Calculated properties

CoNiIn₁₂ (#139)
functional: PBEsol
cell volume (Z = 2): 633.8 Å³

L12 HfPt₃
functional: LDA
cell volume (4 atoms): 61.85 Å³

sulvanite Cu₃NbS₄ (#215)
functional: AM05+U
cell volume (Z = 1): 163.3 Å³

D03 YMg3 (Fm-3m)
functional: r2SCAN
cell volume: 391.0 Å³
number of atoms in the cell: 16

CuAg₃Cd₂I₈ (#5)
functional: PET-OMat-S (machine-learned potential)
cell volume (28 atoms): 1086 Å³

BaCd₂SbAs (#156)
functional: r²SCAN+rVV10
cell volume (5 atoms): 148.3 Å³

HgGeSb₂ (#122)
functional: r²SCAN+rVV10
cell volume (16 atoms): 496.0 Å³

SrMn2As2 (P-3m1)
functional: r2SCAN
remark: not the ground state; doubtful: it relaxed to a cell whose proportions differ from the given one's by over 8%
cell volume: 120.8 Å³
number of formula units Z: 1

ilmenite-type MgSiO₃
functional: PBEsol
cell volume (hexagonal axes, 30 atoms): 265.1 Å³

Li₄GeO₄ (#63)
functional: rigid-ion Morse (force field)
cell volume: 353.1 Å³
number of atoms in the cell: 36

NaSr2LaTe4 (P2/m)
functional: LDA
cell volume (8 atoms): 268.4 Å³

TiNbMo₅ (#42)
functional: PBEsol
cell volume: 437.2 Å³
number of formula units Z: 4

Cs2PtI3F3 (Fmm2)
functional: PET-MAD-S 1.6 (machine-learned potential)
cell volume (Z = 4): 1219 Å³

Ni2Cu3 (C2/m)
functional: EAM (force field)
cell volume (10 atoms): 116.3 Å³
volume per atom: 11.63 Å³

WIr₅Al₄ (#123)
functional: PBEsol
cell volume: 136.3 Å³
number of atoms in the cell: 10

Fe3NiP4 (Pm)
functional: revTPSS
cell volume: 89.11 Å³
number of formula units Z: 1
volume per atom: 11.14 Å³

Mn₂AlIn (#123)
functional: PET-OMat-S (machine-learned potential)
cell volume: 61.47 Å³
number of formula units Z: 1
volume per atom: 15.37 Å³

Zr₂InC MAX phase
functional: r2SCAN
cell volume: 147.0 Å³
number of atoms in the cell: 8

Ba₂V₂Te₂O₁₁ (#11)
functional: r²SCAN0
cell volume (34 atoms): 548.8 Å³

Nb₅Mn₄Rh (#123)
functional: LDA
cell volume (10 atoms): 138.8 Å³

Ag₅AuIn₂ (#55)
functional: r2SCAN
cell volume (16 atoms): 293.6 Å³
volume per atom: 18.35 Å³

BaCo₂Ge (#194)
functional: HSE06
cell volume (Z = 2): 185.4 Å³

NiPtGeSi (Pmn21)
functional: MACE-MPA-0 (machine-learned potential)
cell volume (8 atoms): 117.0 Å³

cubic ZnS
functional: PET-MAD-S 1.6 (machine-learned potential)
cell volume (8 atoms): 156.6 Å³